DFT-r2SCAN run on HfRh3 contact to 4H-SiC(0001) finished: interface energy per unit area = 0.84 J/m^2
r2SCAN with HSE06 band edges run on BaMg3(CO3)4 (space group R32), lanthanum-for-barium substitution (remark: further charges may be stable) finished: (+1/-1) defect level above the top of the valence band = 4.99 eV, (+1/-1) defect level below the bottom of the conduction band = 1.83 eV, (-1/-2) defect level above the top of the valence band = 5.84 eV, (-1/-2) defect level below the bottom of the conduction band = 0.97 eV, (-2/-3) defect level above the top of the valence band = 6.16 eV, (-2/-3) defect level below the bottom of the conduction band = 0.65 eV
r2SCAN+rVV10 run on a-TiO2–Ta2O5–PbO–SiO2 (64.4 mol% TiO2, 13 mol% Ta2O5, 13.6 mol% PbO, 9 mol% SiO2) (remark: a learned potential made the glass) finished: harmonic heat capacity at 500 K = 0.509 J/(g K), harmonic heat capacity at 600 K = 0.529 J/(g K)
r2SCAN+U+rVV10 run on TlSrFeCl5 (space group C2/c) finished: effective density of states at the valence band edge at room temperature = 1.3e+20 per cm³, ΔE to next VB (same spin) = 0.00 eV, splitting between the highest spin-up and highest spin-down valence states = 0.86 eV